DFT results

We ran PET-OMat-S (machine-learned potential) on Al₄NP₂Sb [P3m1] and found that its cell volume (Z = 1) is 159.4 Å³.

We ran hybrid DFT (HSE06) on AgCdGaSe3 [Cm] and found that its unit-cell volume is 317.8 Å³ and its number of formula units Z is 2.

We ran DFT (PBEsol) on CuLaO2 [R-3m] and found that its unit cell volume (hexagonal axes, 12 atoms) is 157.9 Å³.

When Cs₂I₆Sn double perovskite is calculated with PBE0, the unit cell volume is 1702 Å³ and the number of atoms in the cell is 36.

We ran r2SCAN+rVV10 on GeHfO₄ [P6̄m2] and found that its conventional cell volume (Z = 2) is 300.9 Å³.

We ran hybrid DFT (HSE06) on OSn [P2₁2₁2₁] and found that its volume of the unit cell is 322.0 Å³ and its number of formula units Z is 8.

We ran DFT (LDA) on rock-salt PbSe and found that its unit cell volume is 219.4 Å³, its number of formula units Z is 4 and its volume per atom is 27.43 Å³.

When Ga₃NiSi₂Y₃ [P6̄2m] is calculated with DFT (r2SCAN), the conventional cell volume is 168.2 Å³, the number of formula units Z is 1 and the volume per atom is 18.69 Å³.